Computed values

Crystal, Space group, Method, Resistivity rise at 300 K [% per K], Resistivity at 77 K [μΩ cm], Resistivity of 8nm wire along best of three axes at 300 K [μΩ cm], Current weighted mean free path at 300 K [nm], Drude lifetime at 300 K [fs], Electronic thermal conductivity by Wiedemann Franz at 300 K [W/(m K)]
RuB2, "Pmmn, No. 59", DFT (r2SCAN), 0.42, 2.8, 40, 8.9, 13, 26